crystal & space group & theory & undoped conductivity over relaxation time (a, 900 K) [×10¹⁸ per Ω m s] & undoped conductivity over relaxation time (b, 900 K) [×10¹⁸ per Ω m s] & undoped conductivity over relaxation time (c, 900 K) [×10¹⁸ per Ω m s] \\
\hline
Ag5SbS4 & Cmc21 & HSE06 + SOC & 0.00059 & 0.00031 & 0.00052 \\